First-principles data

formula	symmetry	method	result
rhombohedral CdIn4Sb4S	R3m, no. 160	r²SCAN	cell volume (hexagonal axes, Z = 3) 1002 Å³
rhombohedral Ga2SeS	R3m, no. 160	PBE+D3(BJ)	volume of the unit cell (hexagonal axes) 277.2 Å³; number of formula units Z 3
monoclinic TaW2S4Se2	Cm, no. 8	r²SCAN+D3(BJ)	cell volume V 346.1 Å³; number of atoms in the cell 18
monoclinic Bi3SbS6	P21/m, no. 11	HSE	cell volume V (20 atoms) 542.2 Å³; volume per atom 27.11 Å³
triclinic BaMo(PO4)2	P-1, no. 2	r²SCAN+U	cell volume 170.5 Å³; number of formula units Z 1; volume per atom 14.21 Å³
rhombohedral InGaAsBi	R3m, no. 160	GGA-PBEsol	unit cell volume (hexagonal axes, 12 atoms) 358.2 Å³
orthorhombic Ir4BiAs3	Imm2, no. 44	r²SCAN	unit cell volume (Z = 2) 277.9 Å³
monoclinic Mg2Pd5Au5	C2/m, no. 12	GGA-PBEsol	unit cell volume (Z = 2) 377.6 Å³
ε-tellurium(IV) iodide	-	r²SCAN+rVV10	unit-cell volume (Z = 16) 3366 Å³; volume per atom 42.07 Å³
CoNi4Si10	I4/m	r²SCAN	unit cell volume 382.9 Å³; number of atoms in the cell 30
hexagonal trilithium bismuthide	P63/mmc, no. 194	GGA-PBEsol	cell volume 166.3 Å³; number of atoms in the cell 8
cubic NbRu2Ir	Fm-3m, no. 225	RPBE	unit cell volume (16 atoms) 248.0 Å³